formula; symmetry; method; result
V5Nd4Si4O22; P-1; r2SCAN+U; "total magnetic moment without the 4f contribution 9 μB per formula unit; magnetisation excluding the 4f contribution 0.26 T"
GaFeTb3S7; P63; DFT (r2SCAN); total magnetic moment without the 4f contribution 0.00 μB per formula unit